According to r²SCAN+rVV10, amorphous Sb19As15Se66 (remark: a learned potential made the glass; this method failed its lab check; its conductivities tend to be low) has an Allen–Feldman κ at 600 K of 0.158 W/mK.

According to DFT-r2SCAN, Ba₃AsP₂ (P6̄2m) has a r2SCAN band gap without spin-orbit coupling of 0.84 eV.